Computed values

## intermetallic Sc2Co3In in P63/mmc
PET-OMat-S (machine-learned potential) results
remark: doubtful: it relaxed to a cell whose proportions differ from the given one's by over 8%
volume of the unit cell: 187.8 Å³
number of atoms in the cell: 12

## ordered IrSbTe0.25Se0.75 in R3
DFT (PBEsol) results
unit cell volume (hexagonal axes, 36 atoms): 730.3 Å³

## Al6As5N in P31m
PET-OMat-S+D3(BJ) (machine-learned potential) results
volume of the conventional unit cell (12 atoms): 240.1 Å³

## C6H6Br2N2O in P-1
rVV10 results
unit cell volume: 402.4 Å³
number of atoms in the cell: 34
volume per atom: 11.84 Å³